Calculated properties

Within DFT-r2SCAN, strontium lutetium oxide (SrLu₂O₄) [Cmcm, no. 63] (temperature: 600 K) is found to have a phonon frequency below which 50% of the heat is carried for a grain size of 100 nm of 89 cm⁻¹ and a phonon frequency below which 90% of the heat is carried for a grain size of 100 nm of 192 cm⁻¹.
CoCrS₃ [P2₁/m, no. 11] (temperature: 600 K) was studied in DFT-r2SCAN, where its phonon frequency below which 50% of the heat is carried for a grain size of 100 nm equals 96 cm⁻¹ and its phonon frequency below which 90% of the heat is carried for a grain size of 100 nm equals 198 cm⁻¹.
Within DFT-r2SCAN, MgO [Ibam] (at 300 K) is found to have a phonon frequency below which 50% of the heat is carried for a grain size of 100 nm of 175 cm⁻¹ and a phonon frequency below which 90% of the heat is carried for a grain size of 100 nm of 344 cm⁻¹.
Mg₂SnGeP₄ [I4̄, no. 82] (temperature: 600 K) was studied in DFT-r2SCAN, where its phonon frequency below which 50% of the heat is carried for a grain size of 100 nm equals 66 cm⁻¹ and its phonon frequency below which 90% of the heat is carried for a grain size of 100 nm equals 167 cm⁻¹.
Within DFT-r2SCAN, BaIn2Si3O10 [P21/m] (at 300 K) is found to have a phonon frequency below which 50% of the heat is carried for a grain size of 100 nm of 66 cm⁻¹ and a phonon frequency below which 90% of the heat is carried for a grain size of 100 nm of 235 cm⁻¹.
Within DFT-r2SCAN, Ti₆Ge₅ [Ibam, no. 72] (temperature: 300 K) is found to have a phonon frequency below which 50% of the heat is carried for a grain size of 100 nm of 90 cm⁻¹ and a phonon frequency below which 90% of the heat is carried for a grain size of 100 nm of 209 cm⁻¹.
BaGaGeH [P3m1, no. 156] (temperature: 600 K) was studied in DFT-r2SCAN, where its phonon frequency below which 50% of the heat is carried for a grain size of 100 nm equals 67 cm⁻¹ and its phonon frequency below which 90% of the heat is carried for a grain size of 100 nm equals 127 cm⁻¹.
Within r2SCAN+U+rVV10, molybdenum oxytrifluoride (MoOF₃) [Cm, no. 8] (temperature: 300 K) is found to have a phonon frequency below which 50% of the heat is carried for a grain size of 100 nm of 89 cm⁻¹ and a phonon frequency below which 90% of the heat is carried for a grain size of 100 nm of 241 cm⁻¹.
RbYTe2 [P63/mmc] (at 300 K) was studied in r2SCAN+rVV10, where its phonon frequency below which 50% of the heat is carried for a grain size of 100 nm equals 56 cm⁻¹ and its phonon frequency below which 90% of the heat is carried for a grain size of 100 nm equals 132 cm⁻¹.
TiAuIn [F-43m] (at 600 K) was studied in DFT-r2SCAN, where its phonon frequency below which 50% of the heat is carried for a grain size of 100 nm equals 57 cm⁻¹ and its phonon frequency below which 90% of the heat is carried for a grain size of 100 nm equals 127 cm⁻¹.
GaRuO₄ [P2₁/c, no. 14] (temperature: 300 K) was studied in DFT-r2SCAN, where its phonon frequency below which 50% of the heat is carried for a grain size of 100 nm equals 122 cm⁻¹ and its phonon frequency below which 90% of the heat is carried for a grain size of 100 nm equals 261 cm⁻¹.
Within DFT-r2SCAN, CaHfS3 [Pnma] (at 600 K) is found to have a phonon frequency below which 50% of the heat is carried for a grain size of 100 nm of 49 cm⁻¹ and a phonon frequency below which 90% of the heat is carried for a grain size of 100 nm of 148 cm⁻¹.
Sr₂Zn₂As₃ [C2/m, no. 12] (temperature: 300 K) was studied in DFT-r2SCAN, where its phonon frequency below which 50% of the heat is carried for a grain size of 100 nm equals 54 cm⁻¹ and its phonon frequency below which 90% of the heat is carried for a grain size of 100 nm equals 119 cm⁻¹.
Within DFT-r2SCAN, copper zinc silicon selenide (Cu₂ZnSiSe₄) [I4̄, no. 82] (temperature: 600 K) is found to have a phonon frequency below which 50% of the heat is carried for a grain size of 100 nm of 41 cm⁻¹ and a phonon frequency below which 90% of the heat is carried for a grain size of 100 nm of 84 cm⁻¹.
Within r2SCAN+U, manganese(IV) selenite (Mn(SeO₃)₂) [P2₁/c, no. 14] (temperature: 300 K) is found to have a phonon frequency below which 50% of the heat is carried for a grain size of 100 nm of 74 cm⁻¹ and a phonon frequency below which 90% of the heat is carried for a grain size of 100 nm of 212 cm⁻¹.
Within r2SCAN+rVV10, CrZr₃S₈ [R3̄m, no. 166] (temperature: 600 K) is found to have a phonon frequency below which 50% of the heat is carried for a grain size of 100 nm of 39 cm⁻¹ and a phonon frequency below which 90% of the heat is carried for a grain size of 100 nm of 112 cm⁻¹.